compound  space group  theory  result
YAl₂Ge₂  P-3m1  PET-OMat-S (machine-learned potential)  unit cell volume (5 atoms) 105.5 Å³
Co₂PtCu  P4mm  EAM (force field)  unit cell volume 48.20 Å³; number of formula units Z 1; volume per atom 12.05 Å³
Nd₂MgZnSb₂O₂  P-4m2  HSE06 hybrid DFT  unit cell volume 171.2 Å³; number of atoms in the cell 8; volume per atom 21.40 Å³
KBa₇Ni₉Ru₃Zn₄GeAs₁₅  Pmm2  r2SCAN meta-GGA  unit cell volume 844.0 Å³; number of formula units Z 1; volume per atom 21.10 Å³
Nb₄Ta₃TiSi₄  C2/m  PET-OMat-S (machine-learned potential)  unit cell volume 399.3 Å³; number of formula units Z 2; volume per atom 16.64 Å³
Li2TaNbO6  R-3  GGA-PBE  unit cell volume (hexagonal axes) 325.4 Å³; number of formula units Z 3
Sc₇Mg  I4mm  r2SCAN meta-GGA  unit cell volume (16 atoms) 398.9 Å³
Ni₃InSnSe₂  R-3m  HSE06 hybrid DFT  unit cell volume (hexagonal axes, Z = 3) 358.4 Å³; volume per atom 17.07 Å³